Calculated properties

| Crystal | Space group | Method | Bulk modulus [GPa] |
|---|---|---|---|
| ScTaFe₄ | P6̄m2, hexagonal | r2SCAN | 150 |
| K₈Cr₄UO₁₈(NO₃)₂ | P1̄, triclinic | r2SCAN | 26 |
| CsBa₂Pd₂Si₁₅ | R3, rhombohedral | r2SCAN | 78 |
| CuZn₂SnSe₄ | I4̄2m, tetragonal | r2SCAN+rVV10 | 60 |